DFT results

Formula	Symmetry	Theory	Result
hcp Hf	-	r²SCAN	unit-cell volume (2 atoms) 44.46 Å³
TaVSi$_{4}$	C222	r²SCAN	unit-cell volume (Z = 6) 486.7 Å³